Simulation summary

Co6 Ir1 Pt1 (P-6m2) / r2SCAN / real dielectric function ε1(633 nm) -7.0 / ε2 at 633 nm 40
Ag1 Au1 Sn2 Sr1 (I-4m2) / r2SCAN / real dielectric function ε1(633 nm) 5.1 / ε2 at 633 nm 12
Nb2Rh5Si (Pbam) / r2SCAN / real dielectric function ε1(633 nm) 18 / ε2 at 633 nm 29
Hf1 Mg2 Sc2 (I4/mmm) / r2SCAN / real dielectric function ε1(633 nm) -7.5 / ε2 at 633 nm 21
La1 Ni2 Zn5 (Immm) / r2SCAN / real dielectric function ε1(633 nm) -11 / ε2 at 633 nm 14
Ge1 Ir1 Sn2 Sr1 (I4mm) / r2SCAN / real dielectric function ε1(633 nm) -1.7 / ε2 at 633 nm 18
Cu4 Ga2 Sc1 Zr1 (P-6m2) / r2SCAN / real dielectric function ε1(633 nm) 11 / ε2 at 633 nm 16
Ni1 Sc2 Zn1 (P4/mmm) / r2SCAN / real dielectric function ε1(633 nm) 1.3 / ε2 at 633 nm 12
Hf3 Ir1 Si3 (C2/m) / r2SCAN / real dielectric function ε1(633 nm) 5.7 / ε2 at 633 nm 19
P2 Pd4 Pt3 (P-1) / r2SCAN / real dielectric function ε1(633 nm) -2.6 / ε2 at 633 nm 19
SrLaSi3 (Cmcm) / r2SCAN / real dielectric function ε1(633 nm) 0.04 / ε2 at 633 nm 10
Mn1 Ni5 Zn4 (P4/mmm) / r2SCAN / real dielectric function ε1(633 nm) -6.7 / ε2 at 633 nm 15